First-principles data

Crystal & Space group & System & Functional & Remark & Result & experimental value \\
\hline
orthorhombic CaZrO3 & Pnma & interstitial Zr & hybrid DFT (HSE06) & further charges may be stable & (4+/2+) thermodynamic transition level above the valence band edge 4.43 eV; (4+/2+) thermodynamic transition level below the conduction band edge 1.23 eV; (2+/1+) thermodynamic transition level above the valence band edge 4.64 eV; (2+/1+) thermodynamic transition level below the conduction band edge 1.02 eV; (1+/0) thermodynamic transition level above the valence band edge 5.28 eV; (1+/0) thermodynamic transition level below the conduction band edge 0.39 eV & - \\
tetragonal Tl₃CuP₂Te₂ & #115 & - & DFT (r2SCAN) & - & mean atomic volume 29.6 A^3/atom & - \\
a-Zr–Hf–O (19.7 at.% Zr, 13.7 at.% Hf and 66.7 at.% O) & - & - & r2SCAN+rVV10 & a learned potential made the glass & Cahill–Pohl κ_min at 300 K 1.0 W/m·K; Cahill-Pohl minimum thermal conductivity at high temperature 1.1 W/m·K; longitudinal acoustic velocity 5.45 km s⁻¹; transverse acoustic velocity 2.73 km s⁻¹ & - \\
ZrFeCoSn & F-43m & - & DFT (r2SCAN) & - & average partial charge on zirconium by Bader partitioning 1.35 e; average partial charge on iron by Bader partitioning -0.51 e; average partial charge on cobalt by Bader partitioning -0.59 e; average partial charge on tin by Bader partitioning -0.26 e & - \\
Sc3Co4Ga2 & C2/m & - & DFT (r2SCAN) & - & enthalpy of formation -0.31 eV per atom & - \\
Rb2PbS2 & Ibam & - & PET-OMAD-S (machine-learned potential) & - & wavenumber of the lowest-lying optical phonon at the Brillouin zone centre (negative if imaginary) -41.44 cm⁻¹ & - \\
MoAs2 & Pa-3 & - & MS0 & doubtful: it includes the strain energy of another functional's geometry & enthalpy of formation 0.32 eV per atom & - \\
ScNi & Pm-3m & no spin & DFT (r2SCAN) & - & theoretical density 5.53 g/cm3; cohesive energy Ec 4.81 eV per atom; electronic DOS g(EF) 0.654 per eV per atom & - \\
tetragonal Al₈Cu₄Y & #139 & - & DFT (r2SCAN) & - & elastic modulus c11 210 GPa; elastic modulus c12 69.9 GPa; elastic modulus c13 62.3 GPa; elastic modulus c33 214 GPa; elastic modulus c44 67.6 GPa; elastic modulus c66 81.8 GPa & - \\
a-Si–Y–O (31.4 at.% Si, 2.4 at.% Y and 66.3 at.% O) & - & - & r2SCAN+rVV10 & a learned potential made the glass & density (d) 2.370 g/cm3; Young's modulus E 62.375 GPa; mean cationic coordination number ⟨CN⟩ 4.089; mean nearest-neighbour bond distance 1.675 Å; energy of formation from the elements -3.005 eV per atom & - \\
TiNiB3 & Cmcm & - & DFT (r2SCAN) & - & principal component of the electric field gradient at the titanium site -1.77 ×10²¹ V/m²; asymmetry parameter of the electric field gradient at Ti 0.37; Ti quadrupolar coupling constant CQ (absolute value) 10.6 MHz; Ti NQR frequency ν_NQR (highest line) 2.23 MHz; principal component of the electric field gradient at the nickel site 2.57 ×10²¹ V/m²; asymmetry parameter of the electric field gradient at Ni 0.44 & - \\
cubic TaGaBa₂O₆ & #225 & - & DFT (r2SCAN) & - & minimum tantalum–oxygen bond distance d_min 2.00 Å; minimum gallium–oxygen bond distance d_min 2.03 Å; minimum barium–oxygen bond distance d_min 2.85 Å & - \\
rock-salt GaTe & Fm-3m & - & G₀W₀@r2SCAN & - & excited-electron lifetime at 2 eV from one-shot GW 12.3 fs; electron λ_inel (2 eV, G₀W₀) 8.6 nm; electron λ_inel (5 eV, G₀W₀) 3.3 nm; τh at 2 eV (G₀W₀) 9.9 fs; hole IMFP at 2 eV (G0W0) 9.0 nm & - \\
orthorhombic Ni₆CoW & #69 & - & DFT (r2SCAN) & - & mean density of states in a window of roughly ±0.2 eV centred on EF 0.882 states/eV per atom; spin polarization ratio near the Fermi energy -32.43 %; largest atomic spin magnetic moment 1.814 μ_B & - \\
trigonal Te₄As₃PI₄ & #156 & uniaxially strained by +1.6% along [11̄00] & r2SCAN+D3(BJ) & - & wavenumber of the lowest-lying optical phonon at the Brillouin zone centre (negative if imaginary) 57.19 cm⁻¹ & - \\
rhombohedral Ga₁₂Rh₆La & #166 & - & DFT (r2SCAN) & - & n(Ga 4s) per atom summed over filled states 1.0; occupied Ga 4s band center relative to the Fermi level -6.78 eV; n(Ga 4p) per atom summed over filled states 2.0; occupied Ga 4p band center relative to the Fermi level -3.77 eV & - \\
high-pressure cubic palladium difluoride & - & - & DFT (r2SCAN) & - & energy above the hull (EAH) 0.0 meV/atom; cohesive energy Ec 3.37 eV per atom; theoretical density 6.33 g/cm3 & PdF2 (phase not stated): cohesive energy = 3.46 eV per atom (heats of formation), density = 5.76 g/cm³ \\
tetragonal PtTi₂ & #139 & - & DFT-PBEsol & - & bulk modulus 177 GPa & - \\
rhombohedral octalithium plumbate & #148 & Li-site Mg (Mg(Li)), growth environment most conducive to this defect, lattice site 6c (0, 0, 0.35) & r2SCAN with HSE06 band edges & further charges may be stable & formation energy in the +1 charge state with the Fermi level at the valence band maximum -1.87 eV; formation energy in the -1 charge state with the Fermi level at the valence band maximum 5.51 eV; formation energy in the -2 charge state with the Fermi level at the valence band maximum 9.49 eV; formation energy in the -3 charge state with the Fermi level at the valence band maximum 13.47 eV & - \\
trigonal Bi₂Rb₃Cl₆F₃ & #164 & - & r2SCAN+rVV10 & - & energy offset between the first and second valence bands 0.78 eV & - \\
orthorhombic Al₂BaTe₂Se₂ & #66 & holes & r2SCAN+SOC & - & 300 K Seebeck coefficient when doped to 1e+18 carriers per cubic centimeter 521 μV K⁻¹; 300 K Seebeck coefficient when doped to 1e+19 carriers per cubic centimeter 325 μV K⁻¹; 300 K Seebeck coefficient when doped to 1e+20 carriers per cubic centimeter 145 μV K⁻¹; 300 K Seebeck coefficient when doped to 1e+21 carriers per cubic centimeter 30 μV K⁻¹ & - \\
TiV3N4 & Pm-3m & - & DFT (r2SCAN) & - & ε′(633 nm) -6.1; dielectric loss factor ε″ at 633 nm wavelength 23 & - \\
TiO₂(112) (I4₁/amd)/tetragonal Sr₃Ti₂O₇(001) junction & - & - & r2SCAN+rVV10 with HSE06 band edges & - & ΔEv (TiO₂ relative to Sr₃Ti₂O₇) -2.16 eV; ΔEc (TiO₂ relative to Sr₃Ti₂O₇) -2.02 eV & - \\
MgPt3O6 & Cmmm & - & DFT (r2SCAN) & - & root mean square displacement (RMSD) of Mg along the crystallographic a axis at 298 K 0.110 Å; u_rms(Mg) along b at 298 K 0.083 Å; rms thermal displacement of Mg atoms parallel to c at 298 K 0.072 Å; root mean square displacement (RMSD) of Pt along the crystallographic a axis at 298 K 0.048 Å; u_rms(Pt) along b at 298 K 0.050 Å; rms thermal displacement of Pt atoms parallel to c at 298 K 0.052 Å & - \\
monoclinic Al₂Ag₂Te₃Se & #5 & Al-site Si (Si(Al)) & r2SCAN+rVV10 with HSE06 band edges & further charges may be stable & (1+/1−) thermodynamic transition level above the valence band edge 1.50 eV; (1+/1−) thermodynamic transition level below the conduction band edge 0.57 eV & - \\
orthorhombic Ru₅VTa₆ & #65 & - & DFT (r2SCAN) & - & average partial charge on tantalum by Bader partitioning 0.99 e; average partial charge on vanadium by Bader partitioning 0.36 e; average partial charge on ruthenium by Bader partitioning -1.27 e & - \\
cubic AuRbCs₂F₆ & #225 & - & DFT (r2SCAN) & - & net spin moment 0.00 μB/atom & - \\
trigonal VSrNaF₆ & #149 & - & r2SCAN+U shifted to the HSE06 gap & - & refractive index in the long-wavelength limit 1.43; ε_inf 2.05; 589 nm refractive index 1.44; birefringence Δn at long wavelengths 0.010; birefringence at 589 nm 0.010; Abbe number (νd) 80 & - \\
tetragonal CuNi₆Cr & #123 & - & DFT (r2SCAN) & - & reflectivity for light of wavelength 450 nm 67 %; reflectivity for light of wavelength 550 nm 71 %; reflectivity for light of wavelength 633 nm 72 %; reflectivity for light of wavelength 650 nm 72 % & - \\
rhombohedral NpLi₂NaCl₆ & #146 & - & r2SCAN+U & - & site-resolved magnetic moment (Np) 3.70 μ_B & - \\
rhombohedral cadmium monosulfide & #160 & (112̄0) surface, thickness t = 8.2 Å & hybrid DFT (HSE06) & - & E_vac − E_VBM 6.66 eV & CdS (phase not stated): surface ionisation energy = 7.26 eV (photothreshold) \\
hexagonal Sn₂Pd₄LaBa & #187 & (101̄1) surface, top layer Pd, then La & DFT (r2SCAN) & - & work function φ 3.19 eV & - \\